First-principles data

Cs3Tl3SrI8 in R-3m by r2SCAN+rVV10 → strontium electric field gradient (V$_{zz}$) 0.51 ×10²¹ V/m², EFG asymmetry parameter η at the Sr site 0.00, modulus of the strontium nuclear quadrupole coupling e²Qq/h 3.79 MHz, highest-frequency Sr NQR line 0.632 MHz
Y$_2$ZnTiO$_6$ in P2$_1$/c by DFT (r2SCAN) → yttrium electric field gradient (V$_{zz}$) -8.11 ×10²¹ V/m², EFG asymmetry parameter η at the Y site 0.56, zinc electric field gradient (V$_{zz}$) 1.06 ×10²¹ V/m², EFG asymmetry parameter η at the Zn site 0.51, modulus of the zinc nuclear quadrupole coupling e²Qq/h 3.13 MHz, highest-frequency Zn NQR line 0.898 MHz
RbCaICl2 in P4/mmm by r2SCAN+rVV10 → chlorine electric field gradient (V$_{zz}$) 3.33 ×10²¹ V/m², EFG asymmetry parameter η at the Cl site 0.54, modulus of the chlorine nuclear quadrupole coupling e²Qq/h 6.58 MHz, highest-frequency Cl NQR line 3.45 MHz
SrPt$_2$In$_2$ in I4/mmm by DFT (r2SCAN) → strontium electric field gradient (V$_{zz}$) 6.91 ×10²¹ V/m², EFG asymmetry parameter η at the Sr site 0.00, modulus of the strontium nuclear quadrupole coupling e²Qq/h 51.0 MHz, highest-frequency Sr NQR line 8.49 MHz